DFT results

optPBE-vdW gives Au₂CaSi₂ (I4/mmm) a lowest ω_opt(Γ) (< 0 if imaginary) of 39.15 cm⁻¹.
DFT (r2SCAN) predicts that PdSb₂ (Pnnm) ([010] axis strained uniaxially by +1.2%) has a lowest ω_opt(Γ) (< 0 if imaginary) of 73.61 cm⁻¹.
MACE-MPA-0 (machine-learned potential) predicts that Ge₄SiSn (Imm2) (at 3 gigapascals) has a lowest ω_opt(Γ) (< 0 if imaginary) of 68.72 cm⁻¹.
DFT (r2SCAN) predicts that Sr3Hf3Sb2P4 (P-1) (on the lattice of Ba3Hf3Sb2P4) has a lowest ω_opt(Γ) (< 0 if imaginary) of 54.17 cm⁻¹.
DFT (r2SCAN) gives rock-salt BaO (Fm3̄m) (under biaxial strain of +1.2% in the (001) plane) a lowest ω_opt(Γ) (< 0 if imaginary) of 70.08 cm⁻¹, a mean clamped-ion dielectric constant of 3.869, a directionally averaged long-wavelength refractive index of 1.967 and a ne − no of 0.013. When unstrained BaO (Fm-3m) is measured, the refractive index is 1.98 (at 589 nm, made by fusion). When unstrained BaO (rocksalt, Fm-3m) is measured, the electronic permittivity is 3.83.
DFT-LDA predicts that CdHg3S2Te2 (Amm2) has a lowest ω_opt(Γ) (< 0 if imaginary) of 18.44 cm⁻¹.
DFT (PBEsol) gives Ti2TaGe6 (C222) a lowest ω_opt(Γ) (< 0 if imaginary) of 92.11 cm⁻¹, an electron-phonon coupling constant λ of 0.264 and an electron MFP at room temperature of 10.96 nm.
DFT (r2SCAN) predicts that CuSi₂ (Fm3̄m) has a lowest ω_opt(Γ) (< 0 if imaginary) of 218.6 cm⁻¹.